At the r²SCAN level, Ta₃Mo₂ (I4/mmm, tetragonal) (remark: metallic, and in good metals electrons carry most of the heat) shows an electronic part of the thermal conductivity at 300 K derived from the electrical resistivity via the W–F law of 73 W m⁻¹ K⁻¹, a bulk modulus divided by modulus of rigidity of 3.65, a longitudinal elastic wave velocity (v_l) of 4.66 km/s, a S-wave velocity V_S of 2.09 km/s, an average speed of sound of 2.35 km/s, a T_D of 273 K and a κ_ph,min of 0.75 W m⁻¹ K⁻¹. At the r²SCAN level, HfRu₄Zn₂Ge (P4/mmm, tetragonal) (remark: metallic, and in good metals electrons carry most of the heat) shows an electronic part of the thermal conductivity at 300 K derived from the electrical resistivity via the W–F law of 33 W m⁻¹ K⁻¹, a bulk modulus divided by modulus of rigidity of 2.17, a longitudinal elastic wave velocity (v_l) of 5.47 km/s, a S-wave velocity V_S of 2.92 km/s, an average speed of sound of 3.26 km/s, a T_D of 401 K and a κ_ph,min of 1.1 W m⁻¹ K⁻¹. According to r²SCAN, perovskite Sc₃AlN (remark: metallic, and in good metals electrons carry most of the heat) has an electronic part of the thermal conductivity at 300 K derived from the electrical resistivity via the W–F law of 33 W m⁻¹ K⁻¹, a bulk modulus divided by modulus of rigidity of 1.24, a longitudinal elastic wave velocity (v_l) of 8.40 km/s, a S-wave velocity V_S of 5.24 km/s, an average speed of sound of 5.77 km/s, a T_D of 667 K and a κ_ph,min of 1.6 W m⁻¹ K⁻¹. According to r²SCAN, WAl₅ (P6₃22, hexagonal) (for T = 300 K) (remark: metallic, and in good metals electrons carry most of the heat; the lattice part leaves out scattering by electrons, so may be too high) has an electronic part of the thermal conductivity at 300 K derived from the electrical resistivity via the W–F law of 68 W m⁻¹ K⁻¹, a phonon thermal conductivity along the a axis of 9.0 W m⁻¹ K⁻¹, a κ_ph ∥ b of 9.0 W m⁻¹ K⁻¹ and a lattice thermal conductivity along the c axis of 11 W m⁻¹ K⁻¹. At the r²SCAN level, NbPt₂ (Immm, orthorhombic) (for T = 300 K) (remark: metallic, and in good metals electrons carry most of the heat; the lattice part leaves out scattering by electrons, so may be too high) shows an electronic part of the thermal conductivity at 300 K derived from the electrical resistivity via the W–F law of 59 W m⁻¹ K⁻¹, a phonon thermal conductivity (κ_ph) of 9.3 W m⁻¹ K⁻¹, a lattice thermal conductivity κ_pure of isotopically pure material of 9.3 W m⁻¹ K⁻¹, a κ_L at 100 nm grain size of 6.9 W m⁻¹ K⁻¹, a lattice thermal diffusivity of 3.7 mm²/s, a ρc_v of 2.52 MJ/(m³ K) and a heat-capacity-weighted phonon–phonon linewidth in per cent of frequency of 0.86. At the r²SCAN level, ScNiRh₂ (P4/mmm, tetragonal) (remark: metallic, and in good metals electrons carry most of the heat) shows an electronic part of the thermal conductivity at 300 K derived from the electrical resistivity via the W–F law of 46 W m⁻¹ K⁻¹, a bulk modulus divided by modulus of rigidity of 2.32, a longitudinal elastic wave velocity (v_l) of 5.60 km/s, a S-wave velocity V_S of 2.93 km/s, an average speed of sound of 3.28 km/s, a T_D of 404 K and a κ_ph,min of 1.1 W m⁻¹ K⁻¹. At the r²SCAN level, Ti2TaSi2 (P4/mbm) (remark: metallic, and in good metals electrons carry most of the heat) shows an electronic part of the thermal conductivity at 300 K derived from the electrical resistivity via the W–F law of 40 W m⁻¹ K⁻¹, a bulk modulus divided by modulus of rigidity of 1.49, a longitudinal elastic wave velocity (v_l) of 6.76 km/s, a S-wave velocity V_S of 4.02 km/s, an average speed of sound of 4.45 km/s, a T_D of 535 K and a κ_ph,min of 1.3 W m⁻¹ K⁻¹. According to r²SCAN, SmCuSn (P63mc) (remark: metallic, and in good metals electrons carry most of the heat) has an electronic part of the thermal conductivity at 300 K derived from the electrical resistivity via the W–F law of 22 W m⁻¹ K⁻¹, a bulk modulus divided by modulus of rigidity of 1.53, a longitudinal elastic wave velocity (v_l) of 4.30 km/s, a S-wave velocity V_S of 2.54 km/s, an average speed of sound of 2.81 km/s, a T_D of 297 K and a κ_ph,min of 0.66 W m⁻¹ K⁻¹. At the r²SCAN level, YNiCuGe₂ (I-4m2, tetragonal) (remark: metallic, and in good metals electrons carry most of the heat) shows an electronic part of the thermal conductivity at 300 K derived from the electrical resistivity via the W–F law of 58 W m⁻¹ K⁻¹, a bulk modulus divided by modulus of rigidity of 2.11, a longitudinal elastic wave velocity (v_l) of 5.21 km/s, a S-wave velocity V_S of 2.81 km/s, an average speed of sound of 3.14 km/s, a T_D of 369 K and a κ_ph,min of 0.94 W m⁻¹ K⁻¹. At the r²SCAN level, Mg2Pd3Sn (P-3m1) (remark: metallic, and in good metals electrons carry most of the heat) shows an electronic part of the thermal conductivity at 300 K derived from the electrical resistivity via the W–F law of 86 W m⁻¹ K⁻¹, a bulk modulus divided by modulus of rigidity of 3.01, a longitudinal elastic wave velocity (v_l) of 4.57 km/s, a S-wave velocity V_S of 2.19 km/s, an average speed of sound of 2.46 km/s, a T_D of 289 K and a κ_ph,min of 0.77 W m⁻¹ K⁻¹. According to r²SCAN, LaMgZnIn₂ (I-4m2, tetragonal) (remark: metallic, and in good metals electrons carry most of the heat) has an electronic thermal conductivity at 300 K from the Wiedemann–Franz law (PBEsol) of 29 W m⁻¹ K⁻¹, a bulk modulus divided by modulus of rigidity of 1.67, a longitudinal elastic wave velocity (v_l) of 4.10 km/s, a S-wave velocity V_S of 2.37 km/s, an average speed of sound of 2.63 km/s, a T_D of 269 K and a κ_ph,min of 0.58 W m⁻¹ K⁻¹. At the r²SCAN level, MgMnGe (P4/nmm) (remark: metallic, and in good metals electrons carry most of the heat) shows an electronic thermal conductivity at 300 K from the Wiedemann–Franz law (PBEsol) of 8.2 W m⁻¹ K⁻¹, a bulk modulus divided by modulus of rigidity of 1.48, a longitudinal elastic wave velocity (v_l) of 5.18 km/s, a S-wave velocity V_S of 3.09 km/s, an average speed of sound of 3.42 km/s, a T_D of 392 K and a κ_ph,min of 0.94 W m⁻¹ K⁻¹.